[r2SCAN meta-GGA] Al17O21N3 (P1, No. 1): calculated energy band gap = 4.98 eV
[HSE06 hybrid DFT] diamond cubic Si (Fd-3m), interstitial C next to interstitial N: transition level ε(0/1-) measured from the VBM = 0.86 eV, transition level ε(0/1-) measured down from the CBM = 0.28 eV
[r2SCAN+rVV10] RbAuPo (Pmma, No. 51): calculated energy band gap = 0.98 eV
[r2SCAN meta-GGA] magnesium aluminum titanium silicon oxide glass (Al/(Mg+Al+Ti+Si) = 0.33, Ti/(Mg+Al+Ti+Si) = 0.07, Si/(Mg+Al+Ti+Si) = 0.05) (remark: a learned potential made the glass): energy of formation per atom = -2.965 eV/atom